- monoclinic Ba1 Mg3 N4 Ti1 in Cm, no. 8, Ti-site Nb: DFT-HSE06 donor level (0/+) above E_v 2.90 eV, donor level (0/+) below E_c 0.43 eV, acceptor level (−/0) above E_v 3.31 eV, acceptor level (−/0) below E_c 0.02 eV